Computed values

compound	symmetry	system	theory	remark	result	measured
cubic IrMgBa₂O₆	#225	300 K	r2SCAN meta-GGA	-	100 × F_cubic/F_harmonic at classical thermal displacements 17; 4ph percentage of the scattering rate of heat-carrying modes 8; percentage contribution of tunneling to thermal conductivity 3	-
trigonal OsRuNiBa₃O₉	#164	-	r2SCAN meta-GGA	-	maximum magnetic moment on an individual atom 1.73 μB; magnetization 0.00 T; energy gain of the FM state over the most stable alternative spin configuration -66.1 meV per magnetic atom	-
monoclinic CsK₂MnP₂O₈	#12	-	r2SCAN+U	-	calculated Eg^dir 2.03 eV	-
B2 MoW(110) slab	-	slab: large	r2SCAN meta-GGA	-	r²SCAN adsorption energy of NH₃ -1.07 eV; H₂O adsorption energy minus NH₃ adsorption energy with the r2SCAN meta-GGA functional 0.391 eV	-
Cu2NiTi3(PO4)6	P1	-	r2SCAN+U	-	hole effective mass at 5° from the b axis 5.0 m_0; hole eff. mass (25° from [101̄]) 26 m_0; hole mass 11° off the ab-plane normal 45 m_0	-
Ca4PtPd	C2/m	-	HSE06 hybrid DFT	-	V/N 33.2 Å3/atom	-
monoclinic MoSrSiO₆	#12	-	r2SCAN meta-GGA	-	V/N 13.7 Å3/atom	-
monoclinic VO₂	#15	-	r2SCAN+U	-	distance between the nearest vanadium and oxygen atoms 1.74 angstrom	-
MgBeMn2Te4	Cm	+1.5% uniaxial strain along [010]	r2SCAN meta-GGA	-	average electron effective mass 2.17 m_0	-
La2Pt4B	P21/m	-	r2SCAN meta-GGA	-	La 5d electron count per atom (filled states) 2.0; band center ε_5d − EF of occupied La states -3.07 eV; La 4f electron count per atom (filled states) 0.2; band center ε_4f − EF of occupied La states -2.52 eV; Pt 5d electron count per atom (filled states) 8.9; band center ε_5d − EF of occupied Pt states -3.54 eV	-
Sm2Mo2O7	I41/a	-	r2SCAN+U	-	mean Bader effective charge QB of Sm 2.23 e; mean Bader effective charge QB of Mo 2.37 e; mean Bader effective charge QB of O -1.32 e	-
cubic TiW(110) [bcc (110)]/orthorhombic Ag₂SiO₃(011)	-	-	r2SCAN+rVV10	-	minimum interfacial distance 2.04 angstrom; interface dipole 0.47 eV	-
rhombohedral TiZrPb₂O₆	#160	Sn(Ti) defect	r2SCAN with HSE06 band edges	-	(+1/0) CTL above the VBM 0.20 eV; donor ionization energy (+1/0) 3.68 eV	-
Rb3K5H8	R-3m	-	r2SCAN meta-GGA	-	avg. on-site spring constant k of Rb 28 N/m; avg. on-site spring constant k of K 25 N/m; avg. on-site spring constant k of H 21 N/m	-
orthorhombic Rh₃Y₄Ge	#25	-	r2SCAN meta-GGA	-	R at λ = 450 nm 54 %; R at λ = 550 nm 56 %; R at λ = 633 nm 58 %; R at λ = 650 nm 58 %	-
tetragonal AlIn₂GaN₄	#82	-	r2SCAN meta-GGA	-	V/N 13.0 Å3/atom	-
Cd4SnTe5	I4/mmm	-	rev-vdW-DF2	-	lowest Γ-point phonon frequency excluding acoustic modes (imaginary reported as negative) 24.33 cm-1	-
Y2MnInC	P4/mmm	-	r2SCAN meta-GGA	metallic, and in good metals electrons carry most of the heat	Pugh's ratio B/G 1.42; longitudinal elastic wave velocity (vl) 5.36 km/s; transverse elastic wave velocity vt 3.23 km/s; mean sound speed 3.57 km/s; TD 391 K; minimal lattice thermal conductivity (k_min) 0.89 W/(m·K)	-
C2H4K2N2O5	P21/c	K vacancy, site 4e at 0.19 0.74 0.22, in equilibrium with the phases into which the crystal would decompose	r2SCAN+rVV10 with HSE06 band edges	further charges may be stable	formation energy in the 0 charge state with the Fermi level at the valence band maximum 1.41 eV; formation energy in the -1 charge state with the Fermi level at the valence band maximum 3.16 eV	-
orthorhombic Pu₂Ba₂O₇	#74	-	r2SCAN+U	-	onset of opposite-spin states below the top of the valence band 0.86 eV; CBM offset between the two spin channels 0.58 eV	-
dolomite CaMgC₂O₆	#148	-	optB88-vdW	-	formation energy from the elements -2.36 eV atom⁻¹	formation enthalpy = -2324.5 kJ/mol, or -2.4092 eV/atom (dolomite, 298 K)
elpasolite ScNaRb₂F₆	-	-	HSE06 hybrid DFT	-	calculated Eg^dir 9.38 eV; calculated band gap with SOC 9.36 eV	-
CaFeOSe	Cmc21	-	r2SCAN and HSE06	-	maximum thickness-shear electromechanical coupling coefficient k² 2.4 %; maximum effective transverse piezoelectric coefficient e31,f 0.31 C/m2; maximum energy harvesting figure of merit 1.1 GPa	-
amorphous Mo72Ni16Nb12	-	-	r2SCAN meta-GGA	a learned potential made the glass; some cells are partly ordered; this method failed its lab check	combined electronic and vibrational thermal conductivity at 100 K 2.82 W/(m·K); combined electronic and vibrational thermal conductivity at 150 K 4.02 W/(m·K); combined electronic and vibrational thermal conductivity at 200 K 5.16 W/(m·K); combined electronic and vibrational thermal conductivity at 250 K 6.28 W/(m·K); combined electronic and vibrational thermal conductivity at 400 K 9.67 W/(m·K); combined electronic and vibrational thermal conductivity at 500 K 12.0 W/(m·K)	-